Calculated properties

| crystal | symmetry | system | method | result |
|---|---|---|---|---|
| triclinic C14H11F6N2OP | No. 2 | - | r2SCAN+rVV10 | conduction-band effective mass 6° off the bc-plane normal 0.97 m0; effective mass mn* for electrons 19° away from the c axis 3.6 m0; electron effective mass me* (16° off the b-axis) 11 m0 |
| KBaPO4 | Pnma | (001) surface, ending in Ba over 2 O, from the bulk band edges | HSE | surface electron affinity χ -1.44 eV |
| double perovskite Cs2NaYCl6 | - | - | r2SCAN+rVV10 | 5p orbital population per Cs atom (occupied states) 6.0; barycentre of the filled part of the Cs 5p band referenced to the valence band edge Ev -5.81 eV; 4d orbital population per Y atom (occupied states) 1.7; 3p orbital population per Cl atom (occupied states) 5.6; barycentre of the filled part of the Cl 3p band referenced to the valence band edge Ev -0.99 eV |
| C4H8F4MoN2O4Zn | P3121 | - | r2SCAN+rVV10 | 2p orbital population per F atom (occupied states) 5.6; barycentre of the filled part of the F 2p band referenced to the valence band edge Ev -3.61 eV |